HSE06 run on Cd3Sn3BiAs2Sb3 (Cm) finished: alloy formation enthalpy from the R3m parent compounds CdSnAsSb and CdSnBiSb = -2.568 meV atom⁻¹